formula & symmetry & theory & result \\
\hline
C12H16CoN2O8 & Imm2 & r2SCAN+rVV10 & volume of the unit cell 677.0 Å³; number of atoms in the cell 78 \\
AgI & Fm-3m, #225 & DFT (PBE) & volume of the unit cell 239.4 Å³; number of formula units Z 4 \\
Be2SnZn2Te5 & Imm2 & DFT (r2SCAN) & volume of the unit cell 565.1 Å³; number of formula units Z 2; volume per atom 28.26 Å³ \\
cubic BaTiO3 & - & DFT (r2SCAN) & volume of the unit cell 63.88 Å³; number of formula units Z 1 \\
SrPbTiSnO6 & F-43m, #216 & DFT (r2SCAN) & volume of the unit cell (Z = 4) 510.1 Å³; volume per atom 12.75 Å³ \\
pyrochlore Hg2Ni2SF6 & - & r2SCAN+U & volume of the unit cell (Z = 8) 1236 Å³ \\
HgCu7 & Fm-3m & DFT-LDA & volume of the unit cell (32 atoms) 387.8 Å³ \\
YLuO3 & P3m1, #156 & DFT (PBE) & volume of the unit cell 66.85 Å³; number of atoms in the cell 5; volume per atom 13.37 Å³ \\